We ran DFT (r2SCAN) on Hg2SrTl2 (space group I4/mmm, no. 139) and found that its total magnetic moment is 0.00 μB per formula unit.
When WCoGe (space group P-62m) is calculated with DFT (PBEsol) (remark: another spin order may be lower), the total magnetic moment is 0.74 μB per formula unit.
We ran r2SCAN+rVV10 on K4MgO3 (space group P-1, no. 2) and found that its total magnetic moment is 0.00 μB per formula unit.
We ran r2SCAN+rVV10 on C14H28Eu2N4O24 (space group P-1, no. 2) and found that its total magnetic moment is 0.00 μB per formula unit.
We ran DFT (r2SCAN) on AsIn3P2 (space group Imm2, no. 44) and found that its total magnetic moment is 0.00 μB per formula unit.
When NiAg (space group R-3m) is calculated with RPBE, the total magnetic moment is 0.25 μB per formula unit.
We ran PBE+U on F8Tl5V (space group R-3m, no. 166) (remark: another spin order may be lower) and found that its total magnetic moment is 2.00 μB per formula unit.
When MnS2 (space group P-3m1) is calculated with rVV10+SOC (remark: other calculations of this phase find no net moment), the total magnetic moment is 2.92 μB per formula unit.
We ran DFT (r2SCAN) on CrNbP (space group P-62m, no. 189) and found that its total magnetic moment is 0.00 μB per formula unit.
We ran DFT (r2SCAN) on B4ReW (space group Pmma, no. 51) and found that its total magnetic moment is 0.00 μB per formula unit.
When Mo4Se3Te5 (space group Cm, no. 8) is calculated with r2SCAN+rVV10, the total magnetic moment is 0.00 μB per formula unit.
When EuIn2 (space group P-3m1, no. 164) is calculated with DFT (PBE), the total magnetic moment is 7.2 μB per formula unit.
When AsBiCaSrZn (space group Cmc21, no. 36) is calculated with hybrid DFT (HSE06), the total magnetic moment is 0.00 μB per formula unit.
When GaMgO4Sc (space group P2/m, no. 10) is calculated with DFT (r2SCAN), the total magnetic moment is 0.00 μB per formula unit.
We ran MS2 on TiWCo4 (space group F-43m) and found that its total magnetic moment is 5.74 μB per formula unit.
We ran r2SCAN+rVV10 on CaNiCo2O6 (space group Cmcm) and found that its total magnetic moment is 0.00 μB per formula unit.
We ran r2SCAN+D4 on Mo5Se6Te2 (space group Cmce, no. 64) and found that its total magnetic moment is 0.00 μB per formula unit.
When AuKO2 (space group Pmmm, no. 47) is calculated with DFT (r2SCAN), the total magnetic moment is 0.00 μB per formula unit.
When BrCl2LaY (space group C2/m, no. 12) is calculated with DFT (r2SCAN), the total magnetic moment is 0.00 μB per formula unit.
When L12 Al3Lu is calculated with DFT (r2SCAN), the total magnetic moment is 0.00 μB per formula unit.
When CaFeNa3O4 (space group P-1, no. 2) is calculated with r2SCAN+U, the total magnetic moment is 0.00 μB per formula unit.
We ran hybrid DFT (HSE06) on Ba5Nb2O9 (space group I4/mmm, no. 139) and found that its total magnetic moment is 0.00 μB per formula unit.
When Ge3Mn2RuSc3 (space group Amm2, no. 38) is calculated with DFT (r2SCAN), the total magnetic moment is 0.00 μB per formula unit.
We ran DFT (r2SCAN) on CuRu2SiTb2 (space group C2/m, no. 12) (remark: 4f moments left out; the magnetic order is undecided) and found that its total magnetic moment is 0.44 μB per formula unit.
We ran r2SCAN+D4 on SiTeTh (space group P4/nmm, no. 129) and found that its total magnetic moment is 0.00 μB per formula unit.
When CrCu23O24 (space group P-1, no. 2) is calculated with r2SCAN+U, the total magnetic moment is 0.00 μB per formula unit.
We ran DFT (r2SCAN) on AmBS3 (space group Pna21, no. 33) and found that its total magnetic moment is 6.0 μB per formula unit.
When La3In5O12 (space group Ia-3d) is calculated with hybrid DFT (HSE06), the total magnetic moment is 0.00 μB per formula unit.
We ran DFT (r2SCAN) on CrMo24W7 (space group Fm-3m, no. 225) and found that its total magnetic moment is 0.00 μB per formula unit.
We ran DFT (r2SCAN) on As4InO16Sc3 (space group P-4m2, no. 115) and found that its total magnetic moment is 0.00 μB per formula unit.
When O3RuY (space group Pnma, no. 62) is calculated with r2SCANh, the total magnetic moment is 0.00 μB per formula unit.
When Cr4HfTi (space group P-3m1, no. 164) is calculated with DFT (PBE), the total magnetic moment is 0.00 μB per formula unit.